We ran r²SCAN+U on orthorhombic FeOF (Pbam) and found that its surface energy weighted by Wulff facet area fractions is 0.79 J m-2, its percentage area of the main crystallographic form in the equilibrium habit is 48 %, its flatness of the equilibrium crystal shape is 2.06, its elongation of the equilibrium crystal habit is 1.14, its sphericity of the equilibrium crystal shape is 0.83 and its E_form (5 nm NP) is -2.039 eV per atom.

We ran DFT (r2SCAN) on orthorhombic CsRbGa2O7B2 (C2221) and found that its surface energy weighted by Wulff facet area fractions is 0.32 J m-2, its percentage area of the main crystallographic form in the equilibrium habit is 72 %, its flatness of the equilibrium crystal shape is 4.93, its elongation of the equilibrium crystal habit is 1.1, its sphericity of the equilibrium crystal shape is 0.60 and its E_form (5 nm NP) is -2.216 eV per atom.

When Ti2SiC MAX phase is calculated with DFT (r2SCAN), the surface energy weighted by Wulff facet area fractions is 2.20 J m-2, the percentage area of the main crystallographic form in the equilibrium habit is 47 %, the flatness of the equilibrium crystal shape is 1, the elongation of the equilibrium crystal habit is 1.36, the sphericity of the equilibrium crystal shape is 0.93 and the E_form (5 nm NP) is -0.635 eV per atom.

We ran DFT (r2SCAN) on cubic Ni6MnAs (Fm-3m) and found that its surface energy weighted by Wulff facet area fractions is 1.86 J m-2, its percentage area of the main crystallographic form in the equilibrium habit is 54 %, its flatness of the equilibrium crystal shape is 1, its elongation of the equilibrium crystal habit is 1, its sphericity of the equilibrium crystal shape is 0.94 and its E_form (5 nm NP) is 0.022 eV per atom.

We ran r²SCAN+rVV10 on Zn5Si28P4 (P2/m) and found that its surface energy weighted by Wulff facet area fractions is 0.46 J m-2, its percentage area of the main crystallographic form in the equilibrium habit is 78 %, its flatness of the equilibrium crystal shape is 6.44, its elongation of the equilibrium crystal habit is 1.11 and its E_form (5 nm NP) is 0.129 eV per atom.

We ran DFT (r2SCAN) on tetragonal Cu12Ni4Tb7CsSi14As2 (P4/mmm) and found that its surface energy weighted by Wulff facet area fractions is 0.68 J m-2, its percentage area of the main crystallographic form in the equilibrium habit is 68 %, its flatness of the equilibrium crystal shape is 4.37, its elongation of the equilibrium crystal habit is 1, its sphericity of the equilibrium crystal shape is 0.66 and its E_form (5 nm NP) is -0.529 eV per atom.

When triclinic Ca2B2O5 (P-1) is calculated with DFT (r2SCAN), the surface energy weighted by Wulff facet area fractions is 0.69 J m-2, the percentage area of the main crystallographic form in the equilibrium habit is 39 %, the flatness of the equilibrium crystal shape is 1.46, the elongation of the equilibrium crystal habit is 1.16, the sphericity of the equilibrium crystal shape is 0.82 and the E_form (5 nm NP) is -2.985 eV per atom.

We ran r²SCAN+rVV10 on monoclinic Sc21KTe32 (P2/m) and found that its surface energy weighted by Wulff facet area fractions is 0.25 J m-2, its percentage area of the main crystallographic form in the equilibrium habit is 67 %, its flatness of the equilibrium crystal shape is 4.35, its elongation of the equilibrium crystal habit is 1.07, its sphericity of the equilibrium crystal shape is 0.62 and its E_form (5 nm NP) is -1.301 eV per atom.

We ran r²SCAN+rVV10 on K2Pt7In2Sn6 (P-3m1) and found that its surface energy weighted by Wulff facet area fractions is 0.38 J m-2, its percentage area of the main crystallographic form in the equilibrium habit is 70 %, its flatness of the equilibrium crystal shape is 4.19, its elongation of the equilibrium crystal habit is 1, its sphericity of the equilibrium crystal shape is 0.65 and its E_form (5 nm NP) is -0.393 eV per atom.